At the GGA-PBE level, Sn4MgO5 (#160) shows a unit-cell volume (hexagonal axes) of 584.8 Å³ and a number of atoms in the cell of 30.
According to GGA-PBEsol, CuRu2 (#155) has a unit-cell volume (hexagonal axes) of 231.0 Å³ and a number of formula units Z of 6.
At the r²SCAN level, LuYCl6 (#225) shows a unit-cell volume of 1131 Å³ and a number of atoms in the cell of 32.
According to GGA-PBE, Al3GaN2P2 (#6) has a unit-cell volume of 121.7 Å³, a number of formula units Z of 1 and a volume per atom of 15.21 Å³.
At the GGA-PBEsol level, Zn8Pt2NbTa (#12) shows a unit-cell volume of 348.6 Å³, a number of formula units Z of 2 and a volume per atom of 14.53 Å³.
According to r2SCAN+rVV10, Ru3YP4 (#2) has a unit-cell volume (Z = 4) of 497.6 Å³.
At the r2SCAN+SOC level, Zn2Ba3Sb4 (#12) shows a unit-cell volume of 607.4 Å³ and a number of atoms in the cell of 18.
At the r2SCAN+rVV10 level, MgZn4Te5 (I-4m2) shows a unit-cell volume of 582.2 Å³ and a number of atoms in the cell of 20.
According to HSE, TaHf12Sr4TlO32 (#2) has a unit-cell volume (50 atoms) of 629.0 Å³.
According to r²SCAN, zircon-type tantalum borate has a unit-cell volume (Z = 4) of 212.4 Å³.
According to r²SCAN, SrPt2Sb2 (P4/nmm) has a unit-cell volume of 234.1 Å³, a number of atoms in the cell of 10 and a volume per atom of 23.41 Å³.
According to r2SCAN+rVV10, hexagonal cadmium telluride has a unit-cell volume (4 atoms) of 138.6 Å³.
According to Stillinger-Weber (force field), Cd5S2SeTe2 (#119) has a unit-cell volume (20 atoms) of 576.8 Å³.
According to GGA-PBEsol, Ta4ZrNbW2Co4 (Amm2) has a unit-cell volume of 359.6 Å³ and a number of formula units Z of 2.
According to GGA-PBE, YIrSi (Pnma) has a unit-cell volume of 216.8 Å³ and a number of atoms in the cell of 12.
At the GGA-PBEsol level, NbHfCl6 (#225) (remark: doubtful) shows a unit-cell volume of 915.8 Å³ and a number of formula units Z of 4.